Crystal; Space group; System; Method; Remark; Result
Ba3Ag3In8 intermetallic; C2/m; -; DFT-r2SCAN; -; "5p orbital population per Ba atom (occupied states) 5.9; centre of gravity of the occupied Ba 5p states with respect to the Fermi energy -13.83 eV; 4d orbital population per Ag atom (occupied states) 9.8; centre of gravity of the occupied Ag 4d states with respect to the Fermi energy -4.95 eV; 5s orbital population per In atom (occupied states) 1.3; centre of gravity of the occupied In 5s states with respect to the Fermi energy -5.29 eV"
mercury zinc selenide HgZn5Se6; P3m1; -; DFT-PBEsol; -; volume 23 A^3/atom
WTmO4Cl; P-1; at 600 kelvin; DFT-r2SCAN; -; "cubic-to-harmonic force ratio in percent at classical thermal displacements 20; 4ph percentage of the scattering rate of heat-carrying modes 23; coherence contribution to lattice thermal conductivity in percent 27"
Au6InBi5; R32; -; DFT-PBEsol; doubtful; E_mix (ref. AuBi and AuIn, both P63/mmc) 7.175 meV/atom
LaScPt intermetallic; P4/nmm; -; DFT-r2SCAN; -; "unscreened intraband plasma energy 4.16 eV; lowest bare plasma energy over all polarisations 3.49 eV; lowest bulk plasmon energy 11.58 eV; quasi-static Q_LSPR (−ε_1/ε_2) at 633 nm 0.15; solar energy absorption of an opaque layer 45 %; VLT (10 nm film) 29 %"
niobium tungsten boride Nb2WB6; R-3m; -; PET-MAD-S 1.6 (machine-learned potential); -; volume 9 A^3/atom
Hf4Ir3Cu intermetallic; I4/mmm; -; DFT-r2SCAN; -; "ε′(633 nm) -3.0; ε_2 at 633 nm 15"
copper manganese indium telluride CuMnIn2Te4; I-42m; -; r²SCAN+rVV10; -; "Cu–Te nearest-neighbor distance 2.58 Å; Mn–Te nearest-neighbor distance 2.70 Å; In–Te nearest-neighbor distance 2.87 Å"
PdCuAuAl; F-43m; -; DFT-r2SCAN; -; "modulus of rigidity 29.8 GPa; Young's modulus (Y) 84.4 GPa; Poisson's ratio ν 0.42; volumetric mass density 11.4 g/cm3; bulk modulus 166 GPa; universal anisotropy index A^U 23"
TlPHSe3; C2/m; -; r²SCAN+rVV10; -; "magnitude of C_Q(H) 0.026 MHz; highest-frequency H NQR line 0.021 MHz"
defect chalcopyrite Ga2CoS4; -; -; DFT-r2SCAN; -; magnetization M 0.0 Bohr magnetons per atom
ruthenium beryllium silicide RuBe4Si; F-43m; -; DFT-HSE06; -; calculated E_g 0.1 eV
La4Zn2In intermetallic; R-3m; -; DFT-r2SCAN; -; "La 5d PDOS at E_F (states/eV/La atom) 1.16; La 4f PDOS at E_F (states/eV/La atom) 0.098; Zn 3d PDOS at E_F (states/eV/Zn atom) 0.015; In 5s PDOS at E_F (states/eV/In atom) 0.038; In 5p PDOS at E_F (states/eV/In atom) 0.20"
Ag3(NO3)2(N3); Cmc21; (100) surface, ending in O over NO; DFT-r2SCAN; -; "filled surface-state position with respect to the VB maximum 0.33 eV; isotropic surface stress f (tensile positive) -0.2 N/m"
strontium aluminum phosphide Sr3Al2P4; C2/c; (1 1 0) slab, terminated by Sr over P, from the bulk band edges; DFT-r2SCAN; -; surface EA 1.7 eV
KGdHgS3; Cmcm; -; r²SCAN+rVV10; -; magnetization M 0.0 Bohr magnetons per atom
Ca3Pd2Al2 intermetallic; Pbcm; -; DFT-r2SCAN; -; DOS at E_F 0.46 per eV per atom
magnesium zinc sulfide MgZnS2; P3m1; +1.2% (0001) biaxial strain; PBEsol+U; -; calculated E_g 2.5 eV
Mg5Ca2P3N2; I4/mmm; -; DFT-r2SCAN; -; magnetization M 0.0 Bohr magnetons per atom
Ba2PdF6(100) covered by LaOF(001); -; -; r²SCAN+rVV10 with HSE06 band edges; -; "valence-band edge of the film above that of the substrate 0.926 eV; conduction-band edge of the film above that of the substrate 3.30 eV"
palladium mercury phosphide Pd5HgP; P4/mmm; -; DFT-r2SCAN; -; density of states at the Fermi level with spin-orbit coupling 0.35 per eV per atom
CdRa2PoO6; Fm-3m; -; DFT-HSE06; -; calculated E_g 0.8 eV
KMgAuSe2; P2/c; -; PET-OMat-S+D3(BJ) (machine-learned potential); -; volume 26 A^3/atom
Ca6Pd5Ag intermetallic; Cmmm; -; DFT-r2SCAN; -; "4d orbital population per Pd atom (occupied states) 9.7; centre of gravity of the occupied Pd 4d states with respect to the Fermi energy -2.69 eV; 4d orbital population per Ag atom (occupied states) 9.9; centre of gravity of the occupied Ag 4d states with respect to the Fermi energy -5.16 eV"